r2SCAN run on monoclinic Y3ScAl2N6 (C2/m) finished: unit cell volume = 296.6 Å³, number of atoms in the cell = 24, volume per atom = 12.36 Å³
r2SCAN run on trigonal CaMn2P2 (P-3m1) finished: unit cell volume = 97.60 Å³, number of formula units Z = 1
r2SCAN run on tetragonal BaCaMg (I4mm) finished: unit cell volume = 253.6 Å³, number of atoms in the cell = 6
vdW-DF3-opt1 run on CsCl-type ruthenium aluminide finished: unit cell volume = 26.75 Å³, number of atoms in the cell = 2
HSE06 run on rhombohedral scandium oxyfluoride (R-3m) finished: unit cell volume (hexagonal axes) = 195.1 Å³, number of atoms in the cell = 18
r²SCAN+rVV10 run on LiBa2Bi3 (I4mm) finished: unit cell volume (12 atoms) = 409.9 Å³
HSEsol run on ScAl4N5 (R3m) finished: unit cell volume (hexagonal axes) = 636.0 Å³, number of atoms in the cell = 60
r²SCAN+rVV10 run on GdIn11Ge6Te35Se (P1) finished: unit cell volume (Z = 1) = 2022 Å³
r2SCAN run on hexagonal Zr2NiAs2 (P6_3/mmc) finished: unit cell volume = 175.1 Å³, number of atoms in the cell = 10, volume per atom = 17.51 Å³
SCAN run on MoPt2-type VPt2 finished: unit cell volume (6 atoms) = 85.26 Å³
r²SCAN+rVV10 run on monoclinic Ba2GeBi2 (P2_1/c) finished: unit cell volume = 756.0 Å³, number of atoms in the cell = 20
r2SCAN run on orthorhombic HfSn2GeO8 (Cmm2) finished: unit cell volume (24 atoms) = 276.0 Å³, volume per atom = 11.50 Å³